Calculated properties

Task: estimate the DFT (LDA) result for trigonal ordered Mg0.5Cd0.5Te (P3m1, #156).
Answer: volume of the conventional unit cell 129.7 Å³, number of atoms in the cell 4 and volume per atom 32.43 Å³

Task: estimate the DFT-PBEsol result for tetragonal InScAg2S4 (I-4, #82).
Answer: unit cell volume 376.4 Å³, number of formula units Z 2 and volume per atom 23.53 Å³

Q: What does DFT-r2SCAN give for monoclinic Fe2CaS4 (P2_1/c, #14)?
A: The unit cell volume (14 atoms) is 316.4 Å³.

Q: What does DFT-HSE06 give for orthorhombic AlZr5 (Cmmm, #65)?
A: The cell volume V is 261.6 Å³ and the number of atoms in the cell is 12.

Task: estimate the r2SCAN+rVV10 result for Pb2Hf2Ge11O30 (P-31m).
Answer: conventional cell volume (Z = 1) 458.5 Å³ and volume per atom 10.19 Å³

Q: What does PET-OMat-S (machine-learned potential) give for Ag2CuSn (Imm2)?
A: The unit cell volume (Z = 2) is 143.3 Å³.

Q: What does DFT-r2SCAN give for TiAl2Si (I4/mmm)?
A: The cell volume (8 atoms) is 118.6 Å³.

Task: estimate the HISS result for rock-salt AlN.
Answer: unit-cell volume 64.52 Å³ and number of formula units Z 4

Task: estimate the MACE-MPA-0 (machine-learned potential) result for rhombohedral Zn2CdMg2O5 (R3m, #160).
Answer: unit cell volume (hexagonal axes) 394.9 Å³, number of formula units Z 3 and volume per atom 13.16 Å³

Q: What does OFR2 give for tetragonal PtSi (P4/nmm, #129)?
A: The cell volume is 57.88 Å³ and the number of formula units Z is 2.

Task: estimate the DFT-HSE06 result for cubic GaSr3O (Pm-3m, #221).
Answer: unit-cell volume 135.6 Å³, number of atoms in the cell 5 and volume per atom 27.12 Å³

Task: estimate the HSE12s result for hexagonal PdSrAs (P6_3/mmc, #194).
Answer: conventional cell volume 142.1 Å³, number of atoms in the cell 6 and volume per atom 23.68 Å³